Simulation summary

Compound & Symmetry & System & Method & Remark & Result \\
\hline
ordered GaTe0.5Se0.5 & P3m1, #156 & 2D form, 2 layers & HSE06@PBE & doubtful & surface ionization potential 5.20 eV \\
Pd5Pb8 & Pm-3m & - & r2SCAN & - & ΔEf -0.18 eV/atom \\
ordered Ga0.5Al0.5P & P-4m2, #115 & - & AM05 & - & atomic volume 20.6 Å³/atom \\
NaEr2Hg6 & P6/mmm, #191 & - & r2SCAN & 4f moments left out & magnetic moment per atom 0.00 μ_B/atom \\